DFT results

Compound, Space group, Method, Result
AgPtY2, P4/mmm, PET-OMAD-S (machine-learned potential), volume of the unit cell 86.82 Å³; number of formula units Z 1
Sr, Im-3m, PBE+D4, volume of the unit cell 111.6 Å³; number of atoms in the cell 2
O2Zr, C2/m, GGA-PBEsol, volume of the unit cell (Z = 8) 352.6 Å³
Ga3AlN3P, R3m, r²SCAN, "volume of the unit cell (hexagonal axes, 24 atoms) 315.9 Å³"